Simulation summary

We ran PBEsol on ZrLi2Na2S4 (C2/m) and found that its cell volume V is 370.0 Å³ and its number of formula units Z is 2.
We ran LDA on CdPbS2 (P3m1) and found that its cell volume V (4 atoms) is 113.1 Å³.
When Y6Ge2SiTe3 (C2/m) is calculated with r2SCAN+rVV10, the cell volume V (24 atoms) is 656.9 Å³.
We ran PBE on Sn2ZrHfO8 (P222) and found that its cell volume V (12 atoms) is 138.4 Å³.
We ran r2SCAN0 on mullite-type Mn2BiO5 and found that its cell volume V is 366.1 Å³ and its number of atoms in the cell is 32.
We ran r2SCAN on WNbAsP (Imm2) and found that its cell volume V is 128.0 Å³ and its number of atoms in the cell is 8.
We ran r2SCAN-L on Pd4YBa (F-43m) and found that its cell volume V (24 atoms) is 489.1 Å³.
We ran r2SCAN on Li3CaCuS3 (R3m) and found that its cell volume V (hexagonal axes) is 400.6 Å³ and its number of atoms in the cell is 24.
When NaAgGa2O4 (I-4) is calculated with r2SCANh, the cell volume V is 210.7 Å³ and the number of formula units Z is 2.
When NbMnBa2O6 (I4/mmm) is calculated with r2SCAN+U+rVV10, the cell volume V is 266.2 Å³ and the number of atoms in the cell is 20.
We ran PET-OMat-S+D3(BJ) (machine-learned potential) on O1-NiO2 and found that its cell volume V is 29.96 Å³, its number of formula units Z is 1 and its volume per atom is 9.988 Å³.
We ran r2SCAN on CuPa2O6 (Immm) and found that its cell volume V (36 atoms) is 533.5 Å³.
When GaAlIn3As5 (Cm) is calculated with PET-OMat-S+D3(BJ) (machine-learned potential), the cell volume V is 522.4 Å³ and the number of formula units Z is 2.
We ran PBEsol on ScPb3S4 (Pm-3m) and found that its cell volume V is 190.6 Å³ and its number of atoms in the cell is 8.
We ran PBEsol on zinc-blende SiGe (F-43m) and found that its cell volume V is 169.9 Å³, its number of formula units Z is 4 and its volume per atom is 21.23 Å³.
We ran mBEEF on Sn2Ag (C2/m) and found that its cell volume V (12 atoms) is 278.7 Å³.
When GaInSc2N4 (P2/m) is calculated with PBEsol, the cell volume V is 88.77 Å³ and the number of formula units Z is 1.
We ran PBEsol on Ga2In2SeTe3 (Fmm2) and found that its cell volume V (32 atoms) is 878.4 Å³.
We ran HSE06 on roterbärite (BiPdCuSe3) and found that its cell volume V (Z = 4) is 567.1 Å³.
We ran GFN1-xTB (tight binding) on zinc-blende SiSn and found that its cell volume V (8 atoms) is 219.7 Å³.
When NaLiBe2As2 (P4/nmm) is calculated with r2SCAN, the cell volume V is 190.1 Å³ and the number of atoms in the cell is 12.
When hexagonal La2O2S (P-3m1) is calculated with PBEsol, the cell volume V is 96.32 Å³ and the number of atoms in the cell is 5.
We ran revPBE on α-SnS (Pnma) and found that its cell volume V is 219.7 Å³ and its number of formula units Z is 4.
We ran r2SCAN+rVV10 on Al2MgSiN4 (Pmn21) and found that its cell volume V is 167.4 Å³ and its number of formula units Z is 2.
We ran HSE06 on Mo2Si3C5 (R3m) and found that its cell volume V (hexagonal axes) is 334.4 Å³, its number of formula units Z is 3 and its volume per atom is 11.15 Å³.
We ran r2SCAN on Zn2PtMgLa (Imm2) and found that its cell volume V (10 atoms) is 205.0 Å³.
We ran r2SCAN+rVV10 on MgZn2BeTe4 (I-4) and found that its cell volume V (Z = 2) is 445.1 Å³ and its volume per atom is 27.82 Å³.
When WSSe (P-6m2) is calculated with LDA, the cell volume V (Z = 2) is 109.5 Å³.
We ran r2SCAN on Nb4Co8Ga3Si (Pm-3m) and found that its cell volume V (Z = 1) is 206.2 Å³.
When TiNiCa3O6 (R-3c) is calculated with rigid-ion Morse (force field), the cell volume V (hexagonal axes, 66 atoms) is 799.2 Å³ and the volume per atom is 12.11 Å³.
When PbHg3Br5 (I4/mmm) is calculated with r2SCAN+rVV10, the cell volume V is 1098 Å³ and the number of atoms in the cell is 36.
We ran r2SCAN+rVV10 on C18H24MgN2O10 (P-1) and found that its cell volume V is 503.2 Å³ and its number of atoms in the cell is 55.